{"compound": "Rh-Co compound Rh8Co", "space_group": "I4/mmm, No. 139", "system": "at p = 2 GPa", "method": "PBEsol+DMFT", "electronic heat capacity coefficient [mJ/(mol K²)]": 40.635}